Simulation summary

- C10H13Cl3N4Ni (Cc): r2SCAN+rVV10 shifted to the HSE06 gap n(0) 1.75, electronic dielectric constant 3.05, optical constant n at 589 nm 1.79, optical anisotropy Δn in the long-wavelength limit 0.281, birefringence (λ = 589 nm) 0.307, V-number 26
- CaLa2Sn2 (P4/mbm): DFT-r2SCAN shear modulus G 37.2 GPa, E 89.8 GPa, transverse contraction ratio 0.21, density 5.63 g/cm^3, bulk modulus B 51.3 GPa, elastic anisotropy (universal index) 0.19
- CsS3 (P-1): r2SCAN + SOC energy separation of the spin-split valence bands 0.00 meV, α (VB spin splitting) 0.00 eV Å, spin splitting of the conduction band 0.00 meV, conduction-band spin-splitting coefficient α 0.00 eV Å
- ordered Ge0.3125Si0.6875 (Cm), H interstitial (H_i): DFT-HSE06 transition level (+/-) above E_v 0.63 eV, transition level (+/-) below E_c 0.42 eV
- LaAuGa2 (R-3m), +3% biaxial strain in the (0001) plane: DFT-HSE06 atomic volume 23 Å³ per atom
- Sc3GaO (Pm-3m): DFT-r2SCAN C_abs/V of a small sphere in water (400–700 nm) 16 μm²/μm³, C_abs/V of a small sphere in water (700–1350 nm) 3.8 μm²/μm³
- Y2Ni2Te (P-6m2), +2% biaxial strain in the (0001) plane: DFT-r2SCAN strain along the (0001) plane normal -1.855 %
- Ir8Cu (110) (I4/mmm), 5.7 Å film: DFT-HSE06 D(E) averaged from about 0.2 eV below to about 0.2 eV above E_F 0.585 states/eV per atom